Simulation summary

SnS2 in Fd-3m by r2SCAN meta-GGA => molar heat capacity at constant volume at 50 K 15.6 J/(mol K), molar heat capacity at constant volume at 100 K 38.1 J/(mol K), molar heat capacity at constant volume at 200 K 60.9 J/(mol K), molar heat capacity at constant volume at 298 K 67.8 J/(mol K), molar heat capacity at constant volume at 600 K 72.9 J/(mol K), molar heat capacity at constant volume at 1000 K 74.1 J/(mol K); vs measured: SnS2 (P-3m1): heat capacity = 70.1 J/(mol K) (298.15 K)